Calculated properties

formula & space group & theory & result \\
\hline
CdAg$_2$Cs$_3$Cl$_9$ & #164 & r2SCAN+rVV10 & ρ × λ (worst axis) 89.8 ×10⁻¹⁶ Ω m² \\
Sn$_2$PdNiSr & #119 & r2SCAN meta-GGA & ρ × λ (worst axis) 14.4 ×10⁻¹⁶ Ω m² \\
ZnPtZr$_4$ & #97 & r2SCAN meta-GGA & ρ × λ (worst axis) 21.4 ×10⁻¹⁶ Ω m² \\
La$_5$Te$_5$S$_2$ & #12 & r2SCAN+rVV10 & ρ × λ (worst axis) 219 ×10⁻¹⁶ Ω m² \\
Sc4Pt2AgAu & R-3m & r2SCAN meta-GGA & ρ × λ (worst axis) 12.4 ×10⁻¹⁶ Ω m² \\
Y2Pt2Ga3 & C2/m & r2SCAN meta-GGA & ρ × λ (worst axis) 25.4 ×10⁻¹⁶ Ω m² \\
Pd$_5$Sr & #191 & r2SCAN meta-GGA & ρ × λ (worst axis) 13.3 ×10⁻¹⁶ Ω m² \\
Ir$_4$Zr$_7$La$_3$ & #12 & r2SCAN meta-GGA & ρ × λ (worst axis) 29.3 ×10⁻¹⁶ Ω m² \\
Pt$_7$Zr & #139 & r2SCAN meta-GGA & ρ × λ (worst axis) 19.5 ×10⁻¹⁶ Ω m² \\
AlZn$_3$Sc$_2$ & #194 & r2SCAN meta-GGA & ρ × λ (worst axis) 17.9 ×10⁻¹⁶ Ω m²; charge-current spin polarization P$_j$ 0.0 % \\
Sc4SbTe2Se & P2/m & r2SCAN meta-GGA & ρ × λ (worst axis) 29.2 ×10⁻¹⁶ Ω m² \\
Y6InAs2Te3 & C2/m & r2SCAN+rVV10 & ρ × λ (worst axis) 44.2 ×10⁻¹⁶ Ω m² \\
Pd$_3$LaSi$_2$ & #12 & r2SCAN meta-GGA & ρ × λ (worst axis) 30.5 ×10⁻¹⁶ Ω m² \\
MnPd4PtP & P4/mmm & r2SCAN meta-GGA & ρ × λ (worst axis) 18.6 ×10⁻¹⁶ Ω m²; charge-current spin polarization P$_j$ 35 % \\
GaCo$_3$Ta$_2$ & #194 & r2SCAN meta-GGA & ρ × λ (worst axis) 22.9 ×10⁻¹⁶ Ω m²; charge-current spin polarization P$_j$ 46 % \\
AlZnY$_4$ & #123 & r2SCAN meta-GGA & ρ × λ (worst axis) 66.1 ×10⁻¹⁶ Ω m² \\
Pd$_3$NiHf$_2$ & #99 & r2SCAN meta-GGA & ρ × λ (worst axis) 18.5 ×10⁻¹⁶ Ω m² \\
NiCo$_4$Sc$_5$ & #123 & r2SCAN meta-GGA & ρ × λ (worst axis) 17.0 ×10⁻¹⁶ Ω m²; charge-current spin polarization P$_j$ 59 % \\
La2Pt5Ga3 & Ibam & r2SCAN meta-GGA & ρ × λ (worst axis) 29.3 ×10⁻¹⁶ Ω m² \\
Zn$_4$CuPt$_2$Ba & #166 & r2SCAN meta-GGA & ρ × λ (worst axis) 29.5 ×10⁻¹⁶ Ω m² \\
Rh$_4$RuSc$_5$ & #123 & r2SCAN meta-GGA & ρ × λ (worst axis) 21.5 ×10⁻¹⁶ Ω m² \\
triclinic AuTe2S & P-1 & r2SCAN+rVV10 & ρ × λ (worst axis) 68.9 ×10⁻¹⁶ Ω m² \\
Ag$_2$PtSc & #139 & r2SCAN meta-GGA & ρ × λ (worst axis) 19.6 ×10⁻¹⁶ Ω m² \\
Au$_2$SbTe$_2$ & #164 & r2SCAN+rVV10 & ρ × λ (worst axis) 13.4 ×10⁻¹⁶ Ω m² \\